Computed values

Formula; Space group; Method; Result
NbKCsF6; P-31c; r²SCAN; volume 22 Å³ per atom
Nb3CoS6; P6322; r²SCAN; "mean Bader charge (Co) 0.89 e; mean Bader charge (Nb) 1.61 e; mean Bader charge (S) -0.95 e"